DFT results

PBEsol+DMFT run on Al5 Pt2 Ti1 (#139), -2.4% uniaxial strain along [100] finished: largest lasting magnetic moment of any d shell in the paramagnetic regime = 0.066 μB, largest unscreened (instantaneous) d-shell local moment = 1.635 μB, quasi-particle mass in units of the bare band mass = 1.071
PBE0 run on ordered Hg₀.₁₂₅Zn₀.₈₇₅HfF₆ (#148) finished: volumetric mass density = 4.79 g cm⁻³, energy relative to the most stable decomposition products = 5 meV atom⁻¹
r2SCAN meta-GGA run on LaYAg2As4 (P4mm) finished: real relative permittivity (n² − k²) at 633 nm = 6.2, imaginary part of the dielectric constant at a wavelength of 633 nm = 12
r2SCAN meta-GGA run on C5 Ta1 Ti5 (#12) finished: real relative permittivity (n² − k²) at 633 nm = 1.1, imaginary part of the dielectric constant at a wavelength of 633 nm = 16
r2SCAN meta-GGA run on Hf6 Ni1 Sn2 (#189) finished: bare Drude plasma energy = 4.12 eV, smallest principal Drude plasma energy ħω_p = 1.94 eV, lowest plasmon energy = 16.92 eV, solar absorptance of an opaque sample = 45 %, luminous transmittance T_lum for a 10 nm thin film = 26 %, width of the energy range where the principal components of Re ε differ in sign = 0.00 eV
r2SCAN+U, by a search for non-collinear orders run on Mn1 O1 (#194) finished: total magnetic moment allowing for noncollinear order = 0.00 μB per formula unit
r2SCAN+rVV10 run on As1 Br4 K1 (#15) finished: magnetic moment per atom = 0.00 μB per atom
r2SCAN+U+rVV10 shifted to the HSE06 gap run on Cl6 Sn1 Tl1 V1 (#149) finished: long-wavelength refractive index = 2.04, clamped-ion dielectric permittivity ε(∞) = 4.16, refractive index n (λ = 589 nm) = 1.52, double refraction at long wavelengths = 0.192, birefringence value (Δn) at λ = 589 nm = 0.592, absorption threshold for vertical transitions at α = 1 μm⁻¹ = 1.76 eV
r2SCAN+SOC run on Ba1 Ge2 Ru2 (#70) (remark: The undoped crystal's own electrons and holes change the coefficient by 10 μV/K or more up to 10²¹ per cm³ at 300 K, up to 10²¹ at 600 K and up to 10²¹ at 900 K, and the second set's often at heavier doping and lower temperature too. Those values hang on the overlap, and on giving electrons and holes the same relaxation time. HSE06 gives these bands no gap) finished: intrinsic Scc(300 K) = 92 uV/K, intrinsic Scc(600 K) = 102 uV/K, intrinsic Scc(900 K) = 85 uV/K
r2SCAN+rVV10 with HSE06 band edges run on F-43m InAs(110) on top of I4/mmm Bi₂O₂Te(103) finished: barrier height for holes going from InAs to Bi₂O₂Te = -0.208 eV, barrier height for electrons going from Bi₂O₂Te to InAs = -0.118 eV
r2SCAN's bands fitted to HSE06's (with spin-orbit coupling) run on Cu3Hg2Ga3Si4Te16 (P-4), temperature: 600, bands: hse06, carriers: electrons, doping: 19 finished: band gap used in the calculation (HSE06 with spin-orbit coupling) = 1.28 eV
r2SCAN with HSE06 band edges run on SrLa2O4 (Fd-3m), Zr on La's site, in the growth that favours it most (remark: further charges may be stable) finished: defect formation energy at the valence band maximum (q = +1) = -3.83 eV
r2SCAN+rVV10 run on Al1 Si2 Te6 (#15) finished: principal EFG component Vzz at the Al site = 1.86 ×10²¹ V/m², η of the EFG at Al = 0.17, magnitude of the Al quadrupole coupling constant = 6.60 MHz, max. NQR freq. (Al) = 1.97 MHz, principal EFG component Vzz at the Si site = 0.69 ×10²¹ V/m², η of the EFG at Si = 0.61
r2SCAN+rVV10 run on Dy-BTC (C₉H₃DyO₆) finished: density of states effective mass for electrons = 8.2 mₑ, effective density of states at the conduction band edge at 300 K = 5.9e+20 per cm³, gap to the next-higher conduction band = 0.00 eV, mh* = 29 mₑ, hole density-of-states effective mass = 13 mₑ, hole effective density of states (Nv) at 300 K = 1.1e+21 per cm³
r2SCAN meta-GGA run on B8 Hf3 V1(10-14) slab (#191) finished: E_surf = 2.74 J/m²
DFT (PBEsol) run on Al2 As3 Ga4 P3 (#115), +4.5% uniaxial strain along [100], other dimensions held finished: E(ε) − E(0) = 18.56 meV atom⁻¹, σ_uniaxial (tensile > 0) = 5.916 GPa
r2SCAN meta-GGA run on Cu2 Th1 (#191) finished: superconducting pairing gap = 0.088 meV, superconducting London penetration depth = 50 nm, coherence length = 840 nm, electronic heat capacity coefficient renormalised by electron-phonon coupling = 6.4 mJ/(K² mol of formula units), total density of states at EF (spin up + spin down) = 0.61 per eV per atom, intraband plasma frequency Ωp = 4.8 eV
r2SCAN meta-GGA run on Bi2 Fe1 Sc3 Zr3 (#189) finished: mean atomic volume = 23.1 Å^3/atom
HSE06 hybrid DFT run on Cs₂Mg(H₂P₂O₇)₂·2H₂O (#2) finished: clamped-ion dielectric permittivity ε(∞) = 2.27, refraction index = 1.51, birefringence = 0.036, reflectivity below the band gap = 0.041, electronic polarizability αe = 27.6 Å³ per formula unit
HSE06 hybrid DFT run on As1 Ca2 N1 Zn1(010) slab (#11), 5.7 Å film finished: surface EA = 2.62 eV
r2SCAN+U run on La2 Mo1 O5 (#83) finished: enthalpy of formation = -3.16 eV per atom
r2SCAN meta-GGA run on Ge5 Te6 (#12) finished: K0 = 27 GPa
r2SCAN meta-GGA run on Fe1 Mn5 V4 (#123) finished: L* (CIELAB colour) = 74, CIELAB red-green coordinate a* = 0.00, b* = -2, CIELAB chroma C* = 2
r2SCAN+U run on Ni2(O3)(SO4) (Pmn21) finished: average on-site plus induced spin moment μs per Ni = 2 μB
Boltzmann equation in the hybrid HSE06 run on InWO4 (Cmmm) (remark: without scattering by spins) finished: lattice thermal conductivity anisotropy ratio κ_max/κ_min at 300 K (BTE, HSE06) = 2.44, lowest principal lattice thermal conductivity (LTC) at 300 K from an HSE06 phonon BTE calculation = 14.77 W/(m K), Tr(κph)/3 at 300 K at the HSE06 level = 23.6 W/(m K)
r2SCAN+rVV10 run on Ba1 Ni1 Sr1 Zn1 (#160) finished: density of states at the Fermi energy = 0.54 per eV per atom
r2SCAN+rVV10 with HSE06 band edges run on ordered WSe₀.₅S₁.₅ (#6), S on the W site (SW), site 1b at 0.49 0.5 1.0 finished: unpaired electron number in the q = 0 state = 0.00, unpaired electron number in the q = -1 state = 1, unpaired electron number in the q = -2 state = 0.00
DFT (PBEsol) run on chalcopyrite AgInS₂ (#122), In-site Ta (TaIn), 1 in 8 finished: substitution energy = 0.92 eV
r2SCAN+U run on Cu2 Nb1 Nd1 O8 Sr2 (#140) (remark: 4f levels left out) finished: energy above hull (E_hull) = 0.0 meV atom⁻¹, volumetric mass density = 6.26 g cm⁻³, total moment (4f moments not included) = 0.00 μB per formula unit
DFT (PBEsol) run on S2 Se2 Sn1 Zr1 (#8), +3% biaxial strain in the (010) plane finished: mean atomic volume = 25.6 Å^3/atom
r2SCAN meta-GGA run on Cu6 Fe2 Ge3 S12 Zn1(100) slab (#82) finished: E_surf = 1.10 J/m²
r2SCAN meta-GGA run on Cu2ScInO4 (P-3m1) finished: one-dimensional rms displacement of Cu atoms at 298 K = 0.115 Å, one-dimensional rms displacement of Sc atoms at 298 K = 0.076 Å, one-dimensional rms displacement of In atoms at 298 K = 0.074 Å, one-dimensional rms displacement of O atoms at 298 K = 0.079 Å